Calculated properties

HfSn3S7Se (No. 160); DFT-r2SCAN; softest optical mode frequency at q = 0 (negative if unstable): 41.50 1/cm; lattice thermal conductivity at 300 K, averaged over x, y and z: 3.389 W m⁻¹ K⁻¹; 300 K lattice thermal conductivity (LTC) transverse to the c axis: 2.979 W m⁻¹ K⁻¹; c-axis component of the lattice thermal conductivity tensor at 300 K: 4.208 W m⁻¹ K⁻¹; isotopically pure lattice thermal conductivity κ_pure at 300 K, averaged over x, y and z: 3.416 W m⁻¹ K⁻¹
Sr2Mn2OTe2F2 (I4/mmm), -1.5% uniaxial strain along [110], other dimensions held; DFT-HSE06; softest optical mode frequency at q = 0 (negative if unstable): 72.43 1/cm
Y3AgO6 (P2/m); MACE-MPA-0 (machine-learned potential); softest optical mode frequency at q = 0 (negative if unstable): -132.7 1/cm
ordered In0.25Ga0.25Al0.5N (No. 111); DFT-PBEsol; softest optical mode frequency at q = 0 (negative if unstable): 152.9 1/cm; lattice thermal conductivity at 300 K, averaged over x, y and z: 84.71 W m⁻¹ K⁻¹; 300 K lattice thermal conductivity (LTC) transverse to the c axis: 91.96 W m⁻¹ K⁻¹; c-axis component of the lattice thermal conductivity tensor at 300 K: 70.21 W m⁻¹ K⁻¹; isotopically pure lattice thermal conductivity κ_pure at 300 K, averaged over x, y and z: 86.43 W m⁻¹ K⁻¹
CsAuHgTe2 (No. 67); DFT-r2SCAN; softest optical mode frequency at q = 0 (negative if unstable): 20.50 1/cm
Rh4Zn3Al (No. 139); DFT-HSE06; softest optical mode frequency at q = 0 (negative if unstable): 136.9 1/cm
YGaAl3N5 (No. 44), +1% biaxial strain in the (100) plane; DFT-PBEsol; softest optical mode frequency at q = 0 (negative if unstable): 84.46 1/cm; relative permittivity εr (electronic contribution, averaged over directions): 5.728; isotropically averaged refractive index n(λ → ∞): 2.393
Hf3ZrC (No. 221); DFT-PBEsol; softest optical mode frequency at q = 0 (negative if unstable): 89.32 1/cm
AlB2-type MgB2 (P6/mmm), -1.5% uniaxial strain along [11-20]; PET-OMAD-S (machine-learned potential); softest optical mode frequency at q = 0 (negative if unstable): 325.6 1/cm
Ta3MoCo2 (No. 42); EAM (force field); softest optical mode frequency at q = 0 (negative if unstable): 83.55 1/cm
Mg2Pb2SnS5 (No. 160), +2.4% uniaxial strain along [0001]; MACE-MPA-0 (machine-learned potential); softest optical mode frequency at q = 0 (negative if unstable): 28.73 1/cm
Ge3Si4C7 (No. 160); DFT-PBEsol; softest optical mode frequency at q = 0 (negative if unstable): 88.90 1/cm; relative permittivity εr (electronic contribution, averaged over directions): 7.530; isotropically averaged refractive index n(λ → ∞): 2.744; birefringence Δn (ne − no): 0.053
TiRh3 (Pm-3m), +3% uniaxial strain along [111], other dimensions held; DFT-HSE06; softest optical mode frequency at q = 0 (negative if unstable): 136.5 1/cm
Mg3Cd2HgTe6 (P3m1); DFT-PBEsol; softest optical mode frequency at q = 0 (negative if unstable): 15.34 1/cm
CdHgZn2Te4 (I-4); DFT (LDA); softest optical mode frequency at q = 0 (negative if unstable): 35.31 1/cm
ordered HfSn0.5Ge0.5O4 (No. 35); PET-OMat-S (machine-learned potential); softest optical mode frequency at q = 0 (negative if unstable): 87.57 1/cm
AuSn (No. 62); vdW-DF-C09 (remark: doubtful: it relaxed to a cell whose proportions differ from the given one's by over 8%); softest optical mode frequency at q = 0 (negative if unstable): 46.58 1/cm
K3In2Br5 (No. 139); PET-OMat-S (machine-learned potential); softest optical mode frequency at q = 0 (negative if unstable): 17.39 1/cm
HfNb2C2 (No. 166); PET-MAD-S 1.6 (machine-learned potential); softest optical mode frequency at q = 0 (negative if unstable): 97.79 1/cm
anatase TiO2 (No. 141), +1.6% uniaxial strain along [001], other dimensions held; GFN1-xTB (tight binding); softest optical mode frequency at q = 0 (negative if unstable): -93.94 1/cm
ordered In0.5Ga0.125Al0.375Sb (No. 119); DFT-PBEsol; softest optical mode frequency at q = 0 (negative if unstable): 32.05 1/cm; lattice thermal conductivity at 300 K, averaged over x, y and z: 11.62 W m⁻¹ K⁻¹; 300 K lattice thermal conductivity (LTC) transverse to the c axis: 11.79 W m⁻¹ K⁻¹; c-axis component of the lattice thermal conductivity tensor at 300 K: 11.26 W m⁻¹ K⁻¹; isotopically pure lattice thermal conductivity κ_pure at 300 K, averaged over x, y and z: 11.68 W m⁻¹ K⁻¹
Cd5ZnSSe5 (No. 146), +0.5% biaxial strain in the (0001) plane; Stillinger-Weber (force field); softest optical mode frequency at q = 0 (negative if unstable): 77.96 1/cm
Ti2ZnGa (P4/mmm); SevenNet-0 (machine-learned potential); softest optical mode frequency at q = 0 (negative if unstable): 121.2 1/cm
MgCu2Ga (No. 123); DFT-r2SCAN; softest optical mode frequency at q = 0 (negative if unstable): 90.87 1/cm